ordered AgAlSe<sub>0.5</sub>S<sub>1.5</sub> (space group C2, no. 5), interstitial H atom, in the growth regime where the defect forms most readily | r2SCAN with HSE06 band edges | formation energy in the +1 charge state with the Fermi level at the valence band maximum: 0.19 eV | formation energy in the 0 charge state with the Fermi level at the valence band maximum: 2.37 eV | formation energy in the -1 charge state with the Fermi level at the valence band maximum: 3.81 eV
distorted antiperovskite Ca<sub>3</sub>AsN, substitutional Eu on the Ca site, Wyckoff 4c, x = 0.01, y = 0.25, z = 0.04, in the chemical potential limit that most favors the defect | r2SCAN with HSE06 band edges | formation energy in the +1 charge state with the Fermi level at the valence band maximum: -0.68 eV | formation energy in the 0 charge state with the Fermi level at the valence band maximum: 0.14 eV | formation energy in the -1 charge state with the Fermi level at the valence band maximum: 1.99 eV
CaCuN (space group P4<sub>2</sub>/mmc, no. 131), substitutional O on the N site, in the growth regime where the defect forms most readily | r2SCAN with HSE06 band edges (remark: further charges may be stable) | formation energy in the +1 charge state with the Fermi level at the valence band maximum: 0.80 eV | formation energy in the 0 charge state with the Fermi level at the valence band maximum: 2.17 eV
chalcopyrite copper aluminium diselenide, substitutional Cr on the Cu site, in the growth regime where the defect forms most readily | r2SCAN with HSE06 band edges | formation energy in the +2 charge state with the Fermi level at the valence band maximum: 0.81 eV | formation energy in the +1 charge state with the Fermi level at the valence band maximum: 0.26 eV | formation energy in the 0 charge state with the Fermi level at the valence band maximum: 1.15 eV | formation energy in the -1 charge state with the Fermi level at the valence band maximum: 3.85 eV
ordered AgInTe<sub>0.5</sub>Se<sub>1.5</sub> (space group C2, no. 5), interstitial H atom, in the growth regime where the defect forms most readily | r2SCAN+rVV10 with HSE06 band edges | formation energy in the +1 charge state with the Fermi level at the valence band maximum: 0.85 eV | formation energy in the 0 charge state with the Fermi level at the valence band maximum: 1.76 eV | formation energy in the -1 charge state with the Fermi level at the valence band maximum: 2.80 eV
CsTmZnSe<sub>3</sub> (space group Cmcm, no. 63), Cs-on-Tm antisite defect, in the growth regime where the defect forms most readily | r2SCAN+rVV10 with HSE06 band edges (remark: further charges may be stable) | formation energy in the 0 charge state with the Fermi level at the valence band maximum: 2.95 eV | formation energy in the -1 charge state with the Fermi level at the valence band maximum: 3.65 eV | formation energy in the -2 charge state with the Fermi level at the valence band maximum: 4.89 eV
C8H8O2 (space group P21/c), F on O's site, site 4e at 0.11 0.05 0.87, in equilibrium with the phases into which the crystal would decompose | r2SCAN+rVV10 with HSE06 band edges | formation energy in the +1 charge state with the Fermi level at the valence band maximum: -0.28 eV | formation energy in the 0 charge state with the Fermi level at the valence band maximum: 1.77 eV | formation energy in the -1 charge state with the Fermi level at the valence band maximum: 3.40 eV
Ruddlesden-Popper SrLa<sub>2</sub>Al<sub>2</sub>O<sub>7</sub> (space group I4/mmm, no. 139), La vacancy, in the growth regime where the defect forms most readily | r2SCAN with HSE06 band edges (remark: further charges may be stable) | formation energy in the -1 charge state with the Fermi level at the valence band maximum: 6.84 eV | formation energy in the -2 charge state with the Fermi level at the valence band maximum: 6.88 eV | formation energy in the -3 charge state with the Fermi level at the valence band maximum: 8.34 eV